Calculated properties

| formula | symmetry | functional | remark | result |
|---|---|---|---|---|
| Tl3TaTe4 | I-43m | SOGGA11 | - | cell volume (16 atoms) 860.1 Å³ |
| UCoSb2 | P4/nmm | MS0 | not the ground state | unit cell volume (Z = 2) 164.3 Å³ |